Calculated properties

Zr3NbC2N2 [R-3m] by DFT (PBEsol) → volume of the conventional unit cell (hexagonal axes) 283.8 Å³, number of atoms in the cell 24
GdZrIr2H4 [Amm2] by DFT (r2SCAN) → volume of the conventional unit cell 187.0 Å³, number of atoms in the cell 16, volume per atom 11.69 Å³
Na6O2IBr [Fm-3m] by r²SCAN+rVV10 → volume of the conventional unit cell 763.6 Å³, number of atoms in the cell 40
LuAlCl<sub>6</sub> [C2, #5] by PET-OMat-S+D3(BJ) (machine-learned potential) → volume of the conventional unit cell (Z = 2) 403.2 Å³, volume per atom 25.20 Å³